DFT results

* Br2 Eu2 Te1 (space group R-3m): r²SCAN+rVV10 onset of opposite-spin states below the top of the valence band 2.25 eV, opposite-spin conduction band edge above the CBM 0.45 eV
* B5 Be2 Gd1 O11 (space group Pna2_1): r2SCAN onset of opposite-spin states below the top of the valence band 0.00 eV, opposite-spin conduction band edge above the CBM 1.12 eV
* Eu2 H6 Ru1 (space group Fm-3m): r2SCAN onset of opposite-spin states below the top of the valence band 2.38 eV, opposite-spin conduction band edge above the CBM 0.11 eV
* Cr3 Li5 O16 P4 (space group P1): r²SCAN+U onset of opposite-spin states below the top of the valence band 0.56 eV, opposite-spin conduction band edge above the CBM 0.50 eV
* Cs1 F6 Nb1 Rb1 (space group P-31c): r2SCAN onset of opposite-spin states below the top of the valence band 5.36 eV, opposite-spin conduction band edge above the CBM 0.43 eV
* Al2 O8 Sc1 Sr3 (space group C2/c): r2SCAN onset of opposite-spin states below the top of the valence band 0.03 eV, opposite-spin conduction band edge above the CBM 3.86 eV
* Br8 Cr1 K3 Na3 (space group C2/m): r²SCAN+U+rVV10 onset of opposite-spin states below the top of the valence band 1.77 eV, opposite-spin conduction band edge above the CBM 1.81 eV
* Mg2 O6 V1 W1 (space group P1): r²SCAN+U onset of opposite-spin states below the top of the valence band 2.74 eV, opposite-spin conduction band edge above the CBM 0.82 eV
* Br6 Rb2 U1 (space group P2_1/c): r²SCAN+U onset of opposite-spin states below the top of the valence band 0.93 eV, opposite-spin conduction band edge above the CBM 0.99 eV
* Fe2 Mn3 O24 P6 V1 (space group P1): r²SCAN+U onset of opposite-spin states below the top of the valence band 0.28 eV, opposite-spin conduction band edge above the CBM 1.29 eV
* Ce1 F6 Ni1 Rb1 (space group P-31c): r²SCAN+U onset of opposite-spin states below the top of the valence band 3.05 eV, opposite-spin conduction band edge above the CBM 0.12 eV
* CeCl3·7H2O (space group P-1): r²SCAN+rVV10 onset of opposite-spin states below the top of the valence band 3.05 eV, opposite-spin conduction band edge above the CBM 0.87 eV
* O5 U1 W1 (space group P222_1): r²SCAN+U onset of opposite-spin states below the top of the valence band 0.26 eV, opposite-spin conduction band edge above the CBM 0.03 eV
* Ag3Fe(CN)6 (silver hexacyanoferrate(III)) (space group P-31m): r2SCAN onset of opposite-spin states below the top of the valence band 0.07 eV, opposite-spin conduction band edge above the CBM 2.93 eV
* CsPuF4 (space group Pnma): r²SCAN+U onset of opposite-spin states below the top of the valence band 4.16 eV, opposite-spin conduction band edge above the CBM 1.60 eV
* C14H12Br2CoO6 (space group C2/c): r²SCAN+rVV10 onset of opposite-spin states below the top of the valence band 0.41 eV, opposite-spin conduction band edge above the CBM 0.02 eV
* B2 Ce1 Cl1 O4 (space group P-1): r²SCAN+U onset of opposite-spin states below the top of the valence band 1.93 eV, opposite-spin conduction band edge above the CBM 0.85 eV
* Cs2 F8 K1 U1 (space group I-4m2): r²SCAN+U onset of opposite-spin states below the top of the valence band 2.09 eV, opposite-spin conduction band edge above the CBM 0.74 eV
* Mn3Cr4CmO12 (space group Im-3): r²SCAN+U onset of opposite-spin states below the top of the valence band 0.94 eV, opposite-spin conduction band edge above the CBM 0.91 eV
* Ca1 Cl6 Ti1 Tl1 (space group C2/c): r²SCAN+U+rVV10 onset of opposite-spin states below the top of the valence band 0.91 eV, opposite-spin conduction band edge above the CBM 0.62 eV
* Ni2V3W(PO4)6 (space group P1): r²SCAN+U onset of opposite-spin states below the top of the valence band 0.06 eV, opposite-spin conduction band edge above the CBM 0.11 eV
* Ce1 Cl6 Cs2 Li1 (space group Fm-3m): r²SCAN+U onset of opposite-spin states below the top of the valence band 2.11 eV, opposite-spin conduction band edge above the CBM 0.86 eV
* Ag2 Br8 Cs1 Mo1 (space group P-1): r²SCAN+U+rVV10 onset of opposite-spin states below the top of the valence band 0.06 eV, opposite-spin conduction band edge above the CBM 0.01 eV